According to DFT-r2SCAN, Os2LaSi2 (I4/mmm) has a density of 10.64 g/cm³, an energy above competing phases of -120 meV/atom, a cohesive energy of 6.66 eV/atom and a states at Fermi level of 0.42 per eV per atom.

At the r2SCAN+rVV10 level, BaMn2GeTe (I4mm) shows a formation energy of -0.73 eV per atom.

According to DFT-PBE, B2 AlCo (+2.25% uniaxial strain along [110]) (remark: without LO-TO splitting) has a highest zone-center phonon frequency of 340 cm⁻¹.

According to DFT-HSE06, ilmenite-type ZnSiO3 has a calculated least direct gap of 6.27 eV.